DFT results

At the r²SCAN+D4 level, AlSiSe in R-3m shows a unit cell volume (hexagonal axes) of 422.6 Å³ and a number of formula units Z of 6.
At the rev-vdW-DF2 level, TaSSe in R3m shows a unit-cell volume (hexagonal axes, 9 atoms) of 186.1 Å³.
At the DFT (r2SCAN) level, Zr6Rh2N in C2/m shows a unit cell volume of 338.9 Å³ and a number of formula units Z of 2.
At the DFT (r2SCAN) level, Ta2GaC MAX phase in P63/mmc shows a cell volume V of 113.3 Å³, a number of atoms in the cell of 8 and a volume per atom of 14.16 Å³.
At the DFT (LDA) level, AgCuAuSn in F-43m shows a unit cell volume of 267.0 Å³ and a number of formula units Z of 4.
According to DFT (r2SCAN), alpha-trimagnesium dibismuthide in P-3m1 has a unit cell volume of 140.1 Å³ and a number of formula units Z of 1.
At the HISS level, PbSiP2 in I-42d shows a unit cell volume (16 atoms) of 356.8 Å³.
According to DFT (r2SCAN), TaInSe2 in P-6m2 has a unit cell volume (Z = 1) of 95.48 Å³ and a volume per atom of 23.87 Å³.
According to HSEsol, columbite cobalt(II) niobate has a conventional cell volume of 397.1 Å³, a number of formula units Z of 4 and a volume per atom of 11.03 Å³.
At the hybrid DFT (HSE06) level, ZrCrN in P4/nmm shows a volume of the conventional unit cell (6 atoms) of 71.74 Å³ and a volume per atom of 11.96 Å³.
According to DFT (r2SCAN), Nb6Co2BiSb in Pm has a volume of the conventional unit cell (10 atoms) of 182.0 Å³ and a volume per atom of 18.20 Å³.
At the DFT (LDA) level, NiAuAgIn2 in P3m1 shows a unit-cell volume (5 atoms) of 90.38 Å³.
According to r²SCAN+rVV10, Rh2PtBe4 in I4/mmm has a volume of the unit cell of 144.8 Å³ and a number of formula units Z of 2.
According to DFT (r2SCAN), Ga3N2As in Imm2 has a conventional cell volume (Z = 2) of 173.7 Å³.
According to HISS, HgPb2I4 in C2/m has a unit cell volume (14 atoms) of 748.1 Å³ and a volume per atom of 53.43 Å³.
According to MACE-MPA-0+D3(BJ) (machine-learned potential), Bi3SbTe4Br4 in Cm has a unit cell volume (Z = 2) of 841.0 Å³ and a volume per atom of 35.04 Å³.
At the HSE06+D3 level, gamma-gallium monoselenide shows a cell volume (hexagonal axes) of 298.8 Å³ and a number of formula units Z of 6.
According to DFT (r2SCAN), TlAlGeSiO6 in I41/a has a cell volume (Z = 16) of 2478 Å³.
According to DFT-PBEsol, clinopyroxene calcium magnesium disilicate has a volume of the unit cell (40 atoms) of 440.4 Å³.
According to PBE+D3(BJ), rhombohedral SbI3 in R-3 has a conventional cell volume (hexagonal axes) of 968.5 Å³, a number of formula units Z of 6 and a volume per atom of 40.35 Å³.
At the r²SCAN+rVV10 level, Rb4CuAuAs2 in C2/m shows a unit cell volume (Z = 2) of 492.8 Å³.
At the DFT (r2SCAN) level, MgCdZn2Se4 in Pmm2 shows a unit-cell volume of 200.4 Å³, a number of formula units Z of 1 and a volume per atom of 25.04 Å³.
According to PET-MAD-S 1.6 (machine-learned potential), CuInW2S8 in C2/c has a unit-cell volume (Z = 4) of 1055 Å³.
At the PET-OMat-S (machine-learned potential) level, SrBiFeZrO6 in R3 (remark: not the ground state) shows a unit cell volume (hexagonal axes, Z = 3) of 410.3 Å³.
At the DFT (r2SCAN) level, Na2SnSe2S in C2/m shows a unit cell volume of 557.5 Å³ and a number of atoms in the cell of 24.
At the PET-OMAD-S (machine-learned potential) level, Zr2WVN4 in Cm shows a unit-cell volume of 170.8 Å³ and a number of formula units Z of 2.
At the HSE03+SOC level, NaCaCdInBr6 in R3 shows a unit cell volume (hexagonal axes) of 979.6 Å³, a number of atoms in the cell of 30 and a volume per atom of 32.65 Å³.
According to DFT (r2SCAN), dolomite CaMg(CO3)2 in R-3 has a unit cell volume (hexagonal axes, Z = 3) of 319.2 Å³.
According to PBE+SOC, RbPbBr2I in P4/mmm has a unit cell volume of 227.9 Å³, a number of atoms in the cell of 5 and a volume per atom of 45.57 Å³.
According to DFT (r2SCAN), KTlInNbTe4 in I222 has a cell volume of 590.9 Å³ and a number of formula units Z of 2.
According to DFT-PBEsol, Sc2ZrS4 in Cmmm has a unit-cell volume of 266.2 Å³, a number of formula units Z of 2 and a volume per atom of 19.02 Å³.
At the DFT (r2SCAN) level, WNiPt3 in C2/c shows a cell volume of 287.4 Å³ and a number of formula units Z of 4.